Simulation summary

Q: What does PBEsol give for Pd$_4$In [Imma]?
A: The cell volume V is 312.5 Å³ and the number of atoms in the cell is 20.

Q: What does r2SCAN+rVV10 give for PtSeS [P3m1]?
A: The cell volume is 59.46 Å³ and the number of atoms in the cell is 3.

Q: What does r2SCAN+U give for CrRhSbO6 [P42nm]?
A: The unit-cell volume is 191.7 Å³ and the number of formula units Z is 2.

Task: estimate the RPBE result for L12 LiAl$_3$.
Answer: unit cell volume 66.72 Å³, number of atoms in the cell 4 and volume per atom 16.68 Å³

Q: What does r2SCAN give for NH$_4$GaF$_4$ [I$\bar{4}$c2]?
A: The unit cell volume is 347.6 Å³ and the number of formula units Z is 4.

Q: What does r2SCAN give for As2 Nd1 Ni2 [I4/mmm, No. 139]?
A: The unit cell volume (Z = 2) is 166.4 Å³.

Task: estimate the rev-vdW-DF2 result for In4S5Te [C2/m].
Answer: cell volume (20 atoms) 501.7 Å³ and volume per atom 25.09 Å³

Q: What does r2SCAN give for In2GaP3 [I-4m2]?
A: The unit-cell volume (Z = 2) is 285.7 Å³.

Task: estimate the r2SCAN result for Pa$_2$As$_3$Se [P4/nmm].
Answer: unit-cell volume 267.8 Å³, number of atoms in the cell 12 and volume per atom 22.32 Å³

Task: estimate the PBEsol result for TiB [Pnma].
Answer: volume of the unit cell (8 atoms) 83.27 Å³ and volume per atom 10.41 Å³

Q: What does r2SCAN give for Hf4ZnC3Te [P21/m]?
A: The volume of the unit cell is 284.2 Å³ and the number of atoms in the cell is 18.

Q: What does optB88-vdW give for Ca$_4$Al$_6$WO$_{16}$ [I$\bar{4}$3m]?
A: The unit cell volume is 828.9 Å³, the number of atoms in the cell is 54 and the volume per atom is 15.35 Å³.

Task: estimate the PBEsol result for WPd$_7$Pt [Imm2].
Answer: unit cell volume 262.4 Å³ and number of formula units Z 2

Q: What does EAM (force field) give for Pd [Fm$\bar{3}$m]?
A: The cell volume V (4 atoms) is 58.88 Å³.

Task: estimate the LDA+U result for CdZnO2 [Cmmm].
Answer: unit cell volume 225.0 Å³, number of atoms in the cell 16 and volume per atom 14.06 Å³

Task: estimate the LAK result for ScRhCuMg [F$\bar{4}$3m].
Answer: unit cell volume (16 atoms) 264.0 Å³

Q: What does r2SCAN give for wurtzite MgO?
A: The unit cell volume (Z = 2) is 47.14 Å³ and the volume per atom is 11.79 Å³.

Task: estimate the PET-MAD-S 1.6 (machine-learned potential) result for CaLa$_4$Zn$_5$ [P4/mmm].
Answer: unit cell volume (Z = 1) 259.6 Å³

Task: estimate the PBEsol result for RhLi$_7$ [Fm$\bar{3}$m].
Answer: unit-cell volume (32 atoms) 485.1 Å³ and volume per atom 15.16 Å³

Task: estimate the r2SCAN result for RbAuC2 [P42/mmc].
Answer: unit cell volume 213.8 Å³ and number of formula units Z 2

Task: estimate the r2SCAN+rVV10 result for BaCdO$_2$ [R$\bar{3}$m].
Answer: unit cell volume (hexagonal axes) 278.4 Å³ and number of atoms in the cell 12

Q: What does r2SCAN+U+rVV10 give for Cs3MnCl5 [I4/mcm]?
A: The cell volume V (36 atoms) is 1217 Å³.

Q: What does SCAN give for cubic perovskite CsPbCl$_3$?
A: The cell volume V is 180.2 Å³ and the number of formula units Z is 1.

Q: What does r2SCAN give for Li$_4$OCl$_2$ [I4/mmm]?
A: The unit cell volume (14 atoms) is 184.7 Å³.

Task: estimate the PBE+U result for MnO [I-4m2].
Answer: unit cell volume 55.44 Å³, number of formula units Z 2 and volume per atom 13.86 Å³

Q: What does r2SCAN+rVV10 give for CuC4H4O4·H2O [P-1]?
A: The cell volume V is 299.2 Å³, the number of atoms in the cell is 32 and the volume per atom is 9.350 Å³.

Q: What does HSE06 give for perovskite SrCeO$_3$?
A: The cell volume V is 315.0 Å³ and the number of formula units Z is 4.

Q: What does r2SCAN give for Sr3AuIn3Ge2 [P-62m]?
A: The conventional cell volume (Z = 1) is 234.7 Å³.

Q: What does rSCAN give for willemite-II Si3N4 [I-43d]?
A: The unit-cell volume (28 atoms) is 266.2 Å³ and the volume per atom is 9.507 Å³.

Task: estimate the HSE06 result for BiSb$_2$As$_5$Te$_6$ [Pm].
Answer: unit cell volume 404.6 Å³ and number of atoms in the cell 14

Q: What does r2SCAN+rVV10 give for LiBaCd$_3$P$_3$ [R3m]?
A: The cell volume V (hexagonal axes) is 549.8 Å³ and the number of atoms in the cell is 24.

Task: estimate the PET-MAD-S 1.6 (machine-learned potential) result for Mg$_3$AsH$_3$ [Pm$\bar{3}$m].
Answer: volume of the unit cell (7 atoms) 119.9 Å³